Simulation summary

[HSE] cubic Cu3O4Sr in Pm-3n, #223, temperature: 300 (remark: without scattering by spins): κ_L along the highest-κ_L direction (BTE, HSE06, 300 K) = 11.90 W/m·K, isotopically pure mean κ_L at 300 K (HSE06, BTE) = 12.03 W/m·K, a-axis lattice thermal conductivity at 300 K (BTE, HSE06) = 11.90 W/m·K, phononic thermal conductivity κ_ph parallel to the crystallographic b axis at 300 K from the BTE at the HSE06 level = 11.90 W/m·K, c-axis κ_l at T = 300 K obtained by solving the BTE at the HSE06 level = 11.90 W/m·K
[HSE] trigonal Be7MgO8 in P3m1, #156, temperature: 300, grain: 20: κ_L along the highest-κ_L direction (BTE, HSE06, 300 K) = 56.32 W/m·K, isotopically pure mean κ_L at 300 K (HSE06, BTE) = 51.75 W/m·K, Γ_4ph/Γ_total of heat-carrying modes (300 K, BTE, HSE06) = 3.0 %, κ-weighted median phonon MFP (HSE06, BTE, 300 K) = 73.9 nm, a-axis lattice thermal conductivity at 300 K (BTE, HSE06) = 47.40 W/m·K, phononic thermal conductivity κ_ph parallel to the crystallographic b axis at 300 K from the BTE at the HSE06 level = 47.40 W/m·K
[HSE] monoclinic GeSc2Te4 in C2/m, #12, temperature: 300: κ_L along the highest-κ_L direction (BTE, HSE06, 300 K) = 1.51 W/m·K, isotopically pure mean κ_L at 300 K (HSE06, BTE) = 1.14 W/m·K, Γ_4ph/Γ_total of heat-carrying modes (300 K, BTE, HSE06) = 17.0 %, κ-weighted median phonon MFP (HSE06, BTE, 300 K) = 12.4 nm, a-axis lattice thermal conductivity at 300 K (BTE, HSE06) = 0.82 W/m·K, phononic thermal conductivity κ_ph parallel to the crystallographic b axis at 300 K from the BTE at the HSE06 level = 1.51 W/m·K
[HSE] rhombohedral CaHgO2 in R-3m, #166: κ_L along the highest-κ_L direction (BTE, HSE06, 300 K) = 18.49 W/m·K
[HSE] 2H-SiC in P63mc, temperature: 300: κ_L along the highest-κ_L direction (BTE, HSE06, 300 K) = 554.00 W/m·K, isotopically pure mean κ_L at 300 K (HSE06, BTE) = 602.06 W/m·K, Γ_4ph/Γ_total of heat-carrying modes (300 K, BTE, HSE06) = 1.3 %, κ-weighted median phonon MFP (HSE06, BTE, 300 K) = 1116.5 nm, a-axis lattice thermal conductivity at 300 K (BTE, HSE06) = 554.00 W/m·K, phononic thermal conductivity κ_ph parallel to the crystallographic b axis at 300 K from the BTE at the HSE06 level = 554.00 W/m·K [experiment: SiC (6H, P63mc): thermal conductivity = 4.9 W/(cm K) (single crystal, in the basal plane, 300 K, n-type, N impurity 1e17 per cm3, longitudinal heat flow)]